Compound, Symmetry, Method, Result
tetragonal Cu4Ni, P4_2/m, DFT (r2SCAN), unit-cell volume 224.3 Å³; number of formula units Z 4
Ru3BiSb5, Pmn21, r2SCAN+rVV10, unit-cell volume (18 atoms) 390.1 Å³
rhombohedral BiCaO3, R3, DFT (r2SCAN), cell volume V (hexagonal axes) 448.2 Å³; number of formula units Z 6
trigonal Al3P2As, P3m1, revPBE+D3(BJ), volume of the conventional unit cell 123.1 Å³; number of formula units Z 1